Calculated properties

We ran r2SCAN on monoclinic La-Au-Ga compound La<sub>2</sub>AuGa (space group P2<sub>1</sub>/m, monoclinic) and found that its real part of the dielectric function at 633 nm is -3.5 and its imaginary part of the dielectric function at 633 nm is 18. We ran r2SCAN on orthorhombic strontium scandium sulfide SrSc<sub>4</sub>S<sub>6</sub> (space group Cmcm, orthorhombic) and found that its real part of the dielectric function at 633 nm is 3.2 and its imaginary part of the dielectric function at 633 nm is 1.4. We ran r2SCAN on tetragonal Cu-Ag-Au compound Cu<sub>4</sub>AgAu<sub>3</sub> (space group I4/mmm, tetragonal) and found that its real part of the dielectric function at 633 nm is -10 and its imaginary part of the dielectric function at 633 nm is 6.5. When cubic W-Mo-Cr compound WMoCr<sub>4</sub> (space group F-43m, cubic) is calculated with r2SCAN, the real part of the dielectric function at 633 nm is 9.3 and the imaginary part of the dielectric function at 633 nm is 42. When tetragonal Ca-Mg-Pt compound CaMg<sub>4</sub>Pt<sub>2</sub> (space group P4<sub>2</sub>/mnm, tetragonal) is calculated with r2SCAN, the real part of the dielectric function at 633 nm is -12 and the imaginary part of the dielectric function at 633 nm is 16. When YMg4Au (space group P-62m) is calculated with r2SCAN, the real part of the dielectric function at 633 nm is -9.9 and the imaginary part of the dielectric function at 633 nm is 18. When tetragonal La-Pt-Al compound LaPt<sub>2</sub>Al<sub>9</sub> (space group I4<sub>1</sub>/amd, tetragonal) is calculated with r2SCAN, the real part of the dielectric function at 633 nm is -6.8 and the imaginary part of the dielectric function at 633 nm is 27. When orthorhombic zirconium platinum carbide Zr<sub>3</sub>PtC (space group Cmcm, orthorhombic) is calculated with r2SCAN, the real part of the dielectric function at 633 nm is -2.0 and the imaginary part of the dielectric function at 633 nm is 20. When Sc2TiB6 (space group P6/mmm) is calculated with r2SCAN, the real part of the dielectric function at 633 nm is 12 and the imaginary part of the dielectric function at 633 nm is 12. We ran r2SCAN on cubic Ta-Mn-In compound Ta<sub>6</sub>MnIn (space group Pm-3, cubic) and found that its real part of the dielectric function at 633 nm is -8.1 and its imaginary part of the dielectric function at 633 nm is 32. We ran r2SCAN on tetragonal Y-Au-Al compound Y<sub>2</sub>Au<sub>2</sub>Al (space group P4/mbm, tetragonal) and found that its real part of the dielectric function at 633 nm is -9.8 and its imaginary part of the dielectric function at 633 nm is 12. When rhombohedral Ti-Co-Ga compound Ti<sub>3</sub>Co<sub>4</sub>Ga (space group R-3m, rhombohedral) is calculated with r2SCAN, the real part of the dielectric function at 633 nm is 22 and the imaginary part of the dielectric function at 633 nm is 29. We ran r2SCAN on Ba5LaO6 (space group C2/m) and found that its real part of the dielectric function at 633 nm is 1.7 and its imaginary part of the dielectric function at 633 nm is 0.22. When tetragonal barium palladium copper phosphide BaPdCu<sub>5</sub>P<sub>2</sub> (space group P4/mmm, tetragonal) is calculated with r2SCAN, the real part of the dielectric function at 633 nm is 1.5 and the imaginary part of the dielectric function at 633 nm is 15. When tetragonal Ta-Ni-Sn compound TaNi<sub>9</sub>Sn<sub>2</sub> (space group P4/mmm, tetragonal) is calculated with r2SCAN, the real part of the dielectric function at 633 nm is -6.2 and the imaginary part of the dielectric function at 633 nm is 25. When rhombohedral lithium platinum fluoride LiPtF<sub>6</sub> (space group R-3, rhombohedral) is calculated with r2SCAN, the real part of the dielectric function at 633 nm is 4.7 and the imaginary part of the dielectric function at 633 nm is 0.63.